Within r2SCAN, BaY (Cmmm) is found to have a unit cell volume (4 atoms) of 173.0 Å³.
Within SevenNet-0 (machine-learned potential), MnPt₄Co₃Ni (Imm2) is found to have a unit cell volume (Z = 2) of 241.2 Å³.
K2AgP (Cmcm) was studied in r2SCAN, where its unit cell volume equals 450.6 Å³, its number of formula units Z equals 4 and its volume per atom equals 28.16 Å³.
Within PET-OMAD-S (machine-learned potential), ZrCuIn (P6₃/mmc) is found to have a unit cell volume (Z = 2) of 107.4 Å³.
PbZnOTe (P6₃mc) was studied in r2SCAN, where its unit cell volume (8 atoms) equals 186.6 Å³.
Within r2SCAN+rVV10, PbLa2Te4 (I-42d) is found to have a unit cell volume of 921.2 Å³, a number of formula units Z of 4 and a volume per atom of 32.90 Å³.
Sr₂Sb₂Te₃ (R-3m) was studied in rev-vdW-DF2, where its unit cell volume (hexagonal axes, 21 atoms) equals 828.7 Å³.
Al₂PN (I-42d) was studied in r2SCAN, where its unit cell volume equals 234.4 Å³ and its number of formula units Z equals 4.
VS2 (R-3m) was studied in rVV10, where its unit cell volume (hexagonal axes) equals 162.3 Å³ and its number of formula units Z equals 3.
Hf₂TiN (Cmmm) was studied in HSE06, where its unit cell volume equals 131.4 Å³ and its number of formula units Z equals 2.
Within r2SCANh, ScAuSi (F-43m) is found to have a unit cell volume of 232.1 Å³ and a number of atoms in the cell of 12.
V2CGa (R-3m) was studied in HSE06, where its unit cell volume (hexagonal axes) equals 140.7 Å³, its number of atoms in the cell equals 12 and its volume per atom equals 11.73 Å³.